r2SCAN+rVV10 run on Ag3CuI4 (I-42m) finished: unit cell volume (16 atoms) = 518.7 Å³